| crystal | space group | method | result |
|---|---|---|---|
| Ti3Se | Cmcm, #63 | PBEsol | unit cell volume 252.9 Å³; number of atoms in the cell 16; volume per atom 15.81 Å³ |
| Cd2SeS | P-4m2 | HSE06+D3 | unit cell volume 104.2 Å³; number of formula units Z 1 |